Compound  Symmetry  Functional  L* value  CIELAB red-green coordinate a*  Yellowness (b*)  Chroma in the CIE L*a*b* colour space
Zn<sub>4</sub>AgCa  F-43m  DFT-r2SCAN  87  2  3  3